First-principles data

V2Ru (I4/mmm, no. 139)
functional: r²SCAN
ε′(633 nm): 12
Im(ε) at 633 nm: 36

Yb2Tl (Pnma, no. 62)
functional: r²SCAN
electron occupation of the 5d subshell per ytterbium atom: 1.5
occupied Yb 5d band center relative to the Fermi level: -2.27 eV
electron occupation of the 4f subshell per ytterbium atom: 13.8
occupied Yb 4f band center relative to the Fermi level: -0.31 eV
electron occupation of the 6s subshell per thallium atom: 1.1
occupied Tl 6s band center relative to the Fermi level: -6.87 eV

Zr2Zn2In (Cmmm, no. 65)
functional: r²SCAN
bulk modulus K: 110 GPa

Fe5Al (C2/m, no. 12)
functional: r²SCAN
minimum Fe–Fe interatomic distance: 2.44 Å
minimum iron–aluminum bond distance d_min: 2.53 Å

KNpF5 (C2/c, no. 15)
functional: r2SCAN+U
mean atomic volume: 22.4 Å³/atom

Ba2AuAs (R3m, no. 160)
functional: SCAN
remark: doubtful: it includes the strain energy of another functional's geometry
formation energy: -1.06 eV per atom

YLuO3 (Pnma), +1.5% biaxial strain in the (100) plane
functional: GGA-PBEsol
directional harmonic mean hole mass ⟨1/mh*⟩⁻¹: 0.963 m_0
strain energy: 4.410 meV atom⁻¹
average in-plane stress (tensile positive): 3.731 GPa

Bi3Sb2 (Cm, no. 8)
functional: r2SCAN+rVV10
electron occupation of the 6s subshell per bismuth atom: 1.9
occupied Bi 6s band center relative to the Fermi level: -11.01 eV
electron occupation of the 6p subshell per bismuth atom: 3.0
occupied Bi 6p band center relative to the Fermi level: -2.98 eV
electron occupation of the 5s subshell per antimony atom: 1.8
occupied Sb 5s band center relative to the Fermi level: -9.13 eV